First-principles data

When tetragonal ScTiSb (P4/nmm, no. 129) is calculated with r²SCAN+rVV10, the mean formation energy of a set of vacancies is 1.95 eV.
When orthorhombic Ca2Au2Bi (Cmmm, no. 65) is calculated with r²SCAN+rVV10, the mean formation energy of a set of vacancies is 1.17 eV.
We ran DFT-r2SCAN on SmYGe2 (Cmcm) and found that its mean formation energy of a set of vacancies is 1.75 eV.
We ran DFT-r2SCAN on Cu3Au-type ScIr3 and found that its mean formation energy of a set of vacancies is 2.00 eV.
We ran DFT-r2SCAN on tetragonal Nb4WSi3 (I4/mcm, no. 140) and found that its mean formation energy of a set of vacancies is 2.29 eV.
We ran DFT-r2SCAN on L10 PdAg (P4/mmm) and found that its mean formation energy of a set of vacancies is 1.19 eV.
We ran DFT-r2SCAN on hexagonal Ru3Os (P6_3/mmc, no. 194) and found that its mean formation energy of a set of vacancies is 2.95 eV.